According to HSE06, lithium yttrium selenide (LiYSe2) (space group R-3m) has an optical permittivity ε_opt of 5.88, a refraction index of 2.42, a linear birefringence of 0.186, a sub-bandgap reflectance of 0.173 and an optical polarizability of 13.7 Å³ per formula unit. At the r2SCAN level, ordered In1.5Al0.5O3 (space group Ia-3) shows a bulk modulus B of 181 GPa. According to r²SCAN + SOC, ordered Sn0.5Si0.5Se2 (space group P-42c) (remark: The undoped crystal's own electrons and holes change the coefficient by 10 μV/K or more up to 10¹⁸ per cm³ at 600 K and up to 10¹⁹ at 900 K, and the second set's often at heavier doping and lower temperature too. Those values, of which some even have their sign reversed, hang on the gap, and on giving electrons and holes the same relaxation time. r2SCAN usually makes a gap too narrow. HSE06 gives these bands a gap of 1.22 eV) has an equilibrium electron-hole pair density of the undoped crystal at 600 K of 7.2e+16 cm⁻³ and an equilibrium electron-hole pair density of the undoped crystal at 900 K of 1.4e+18 cm⁻³. According to r2SCAN, Mg2Cu3ZnO6 (space group Pm) (remark: doubtful: it includes the strain energy of another functional's geometry) has a heat of formation of -1.6 eV/atom. At the HSE06, as a correction to r²SCAN+rVV10 level, the (010) surface of Cd4Te3Se (space group Pmm2) shows a surface HSE06-calculated ionization energy (IE) of 5.69 eV and a HSE06 electron affinity of the most stable surface of 4.21 eV. At the r2SCAN level, a neutral Rh monovacancy in yttrium rhodium boride (YRh3B2) (space group P6/mmm) (rhodium-rich environment) shows a formation energy without structural relaxation of 3.25 eV and a ΔM_net of 0.0 Bohr magnetons. At the r2SCAN level, Rb2B12H12 (space group Fm-3) (at 300 K) shows a frequency at 50% cumulative lattice thermal conductivity of 37 1/cm and a frequency at 90% cumulative lattice thermal conductivity of 71 1/cm. At the PBEsol level, Sc2InSbO6 (space group R3) shows a frequency of the lowest Γ-point optical mode (negative values denote imaginary frequencies) of 115.8 1/cm, an average high-frequency dielectric constant of 5.868, a mean long-wavelength refractive index of 2.422 and an optical anisotropy Δn (ne − no) of -0.109. According to r2SCAN, RhSbO4 (space group Cmmm) has a principal EFG component Vzz at the Rh site of -2.60 ×10²¹ V/m², a η of the EFG at Rh of 0.10, a principal EFG component Vzz at the Sb site of -11.2 ×10²¹ V/m², a η of the EFG at Sb of 0.89, a Sb NQCC (absolute value) of 147 MHz and a highest nuclear quadrupole resonance frequency of antimony of 39.7 MHz. At the r2SCAN level, the Sc-Pt-In-Al compound Sc2Pt4InAl (space group P-3m1) shows a heat of formation of -1.1 eV/atom. According to r2SCAN, samarium iron boride (SmFeB4) (space group Pbam) has a mean-field ordering temperature excluding 4f moments of 1090 K, a Curie–Weiss temperature excluding 4f moments of 1090 K and a spin-wave bandwidth of 717 meV. According to r²SCAN+U, Y2MnSbO7 (space group Imma) has an average electron effective mass of 1.20 m_e. At the r2SCAN level, the Hf-Ir-Zn compound Hf2IrZn (space group P4/mmm) shows an electron occupation of the 5d subshell per hafnium atom of 3.2, a centroid of the occupied Hf 5d PDOS (EF = 0) of -2.91 eV, an electron occupation of the 5d subshell per iridium atom of 8.0, a centroid of the occupied Ir 5d PDOS (EF = 0) of -3.59 eV, an electron occupation of the 3d subshell per zinc atom of 9.9 and a centroid of the occupied Zn 3d PDOS (EF = 0) of -7.68 eV. According to r²SCAN+rVV10, the (30-1) surface of Zn2Si2SbAs3 (space group C2) has a surface energy γ of 0.9 J/m². According to r²SCAN with HSE06 band edges, Mg on the Ge site in Mg2Ge3O8 (space group C2/m) (at (0, 0, 0), Wyckoff 2a) (remark: further charges may be stable) has a number of unpaired electrons (q = -1) of 1 and a number of unpaired electrons (q = -2) of 0.00. At the r²SCAN+U+rVV10 level, cesium nickel oxide (Cs2NiO2) (space group I4/mmm) shows a rigidity modulus of 10.6 GPa, a Young's modulus E of 28.3 GPa, a Poisson's ratio ν of 0.34, a crystal density of 4.65 g/cm³, a bulk modulus under hydrostatic loading of 28.6 GPa and an elastic anisotropy (universal index) of 1.2. According to r2SCAN, manganese cobalt indium carbide (MnCo2InC) (space group P4/mmm) has an unscreened plasma frequency of 1.75 eV, a square root of the mean-square Fermi velocity of 1.99 ×10⁵ m/s, an electrical resistivity times electron MFP of 36.9 ×10⁻¹⁶ Ω m², a minimum plasma frequency of 1.56 eV, an ωp,max of 2.08 eV and a product of resistivity and electron mean free path along the most favourable axis of 27.3 ×10⁻¹⁶ Ω m². At the r²SCAN with HSE06 band edges level, a Cl substitutional on O in BaZn2(PO4)2 (space group P21/c) (4e site at (0.44, 0.65, 0.62), most favorable growth conditions for the defect) shows a midgap formation energy of 1.44 eV. According to HSE06, EuNiAtO6 (space group P312) has a calculated electronic band gap of 1.9 eV. According to r2SCAN, zirconium indium germanide (Zr4InGe7) (space group I-4m2) has a reflectance at a wavelength of 450 nm of 57 %, a reflectance at a wavelength of 550 nm of 57 %, a reflectance at a wavelength of 633 nm of 56 % and a reflectance at a wavelength of 650 nm of 56 %. According to DD-RSH-CAM, an O monovacancy in barium silver oxide (BaAg2O2) (space group I41/amd) has a (+/2+) double donor level above the valence band of 0.77 eV, a (+/2+) double donor level below the conduction band of 2.99 eV, a (0/+) donor level above the valence band of 1.64 eV and a (0/+) donor level below the conduction band of 2.12 eV. According to r²SCAN with HSE06 band edges, an Al substitutional on Zr in strontium zirconium oxide (Sr2Zr7O16) (space group R-3) (18f (0.0, 0.37, 0.89)) has a number of unpaired electrons (q = +2) of 1, a number of unpaired electrons (q = +1) of 0.00 and a number of unpaired electrons (q = -1) of 0.00. According to DD-RSH-CAM, lithium tantalum selenide (Li3TaSe4) (space group P-43m) (in the unit cell of Li3VSe4) has a calculated minimum direct band gap of 4.898 eV. At the r2SCAN level, the Ir-Zn-In compound IrZnIn4 (space group I4/mcm) shows a real part of the dielectric constant at a wavelength of 633 nm of 3.1 and an optical dielectric constant (imaginary part, 633 nm) of 18.